Task: estimate the r²SCAN+U result for a neutral oxygen vacancy in calcite-type chromium borate.
Answer: change in net spin moment caused by a single vacancy 0.00 μB

Task: estimate the r²SCAN+rVV10 result for a neutral chlorine vacancy in Y<sub>2</sub>NiSiCl<sub>2</sub> (No. 156).
Answer: change in net spin moment caused by a single vacancy 0.43 μB